Formula, Symmetry, Functional, "Absorption cross section per particle volume (C_abs/V) for a small sphere immersed in water, 400 to 700 nm [μm²/μm³]", "Absorption cross section per particle volume (C_abs/V) for a small sphere immersed in water, 700 to 1350 nm [μm²/μm³]"
N₄ZnZr₈, I4/m, r²SCAN, 18, 5.3
PoSZr, P3m1, r²SCAN+rVV10, 17, 4.2
Hf₂MoPd, P4/mmm, r²SCAN, 13, 5.6
Ca2LaAg2Al7, R-3m, r²SCAN, 14, 4.7
AlY₂Zn₂, Immm, r²SCAN, 24, 5.2
Cu₅Ge₂, Cmcm, r²SCAN, 21, 1.6
GeTe, R3̄m, r²SCAN+rVV10, 6.2, 2.1
Ag₄Ge₂Te₅, R3̄m, r²SCAN+rVV10, 12, 4.8
BiCu₂Y₂, P4/mbm, r²SCAN, 15, 4.8
Ca₂Ge₃MgNi₄, P4̄m2, r²SCAN, 28, 6.0
CLa₂SnY, P4/mmm, r²SCAN, 14, 7.1
Am, P63/mmc, r²SCAN, 16, 5.3